[rev-vdW-DF2] LiH2PO2 (C2/m): formation energy = -1.4 eV per atom
[r2SCAN] K2NbO4H (Cm): formation energy = -2.3 eV per atom
[r2SCAN] Os2YSi2 (I4/mmm): formation energy = -0.8 eV per atom
[r²SCAN+rVV10] rock salt AgCl (Fm-3m): formation energy = -0.7 eV per atom [expt.: formation enthalpy = -0.659 eV/atom (298 K)]
[r²SCAN+rVV10] WSeBr3 (C2/m): formation energy = -0.6 eV per atom
[r²SCAN+U] TiCoLi2O4 (P2/m): formation energy = -2.4 eV per atom
[PBE] Ni2ScSi2 (I4/mmm): formation energy = -0.8 eV per atom
[r²SCAN+rVV10] Mg3LaP3 (Pnma): formation energy = -1.1 eV per atom
[r²SCAN+rVV10] Eu2GeO4 (I4/mmm): formation energy = -2.7 eV per atom
[r2SCAN] Zr3InC (Pm-3m): formation energy = -0.6 eV per atom
[PBE] NaKRb2O2 (Ibam): formation energy = -1.0 eV per atom
[r2SCAN] WVNaO6 (R3), no spin: formation energy = -2.4 eV per atom